## Fe₃Al₂Ge (space group P6₃/mmc, no. 194)
r²SCAN results
formation energy from the elements: -0.14 eV per atom

## L12 Pt₃Cu
r²SCAN results
formation energy from the elements: -0.14 eV per atom